Calculated properties

Formula & Symmetry & Case & Functional & Remark & Result \\
\hline
orthorhombic ordered Cd0.5Zn0.5S & No. 33 & Pm_Cd & hybrid DFT (HSE06) & 4f levels left out & transition level above valence band (+1/0) 2.65 eV; transition level below conduction band (+1/0) 0.03 eV \\
orthorhombic Mn2SnSe4 & No. 62 & calculated at 300 K & r²SCAN+rVV10 & - & median free path (heat carriers) 22 nm; median speed (heat carriers) 1.9 km/s; median lifetime (heat carriers) 9.5 ps \\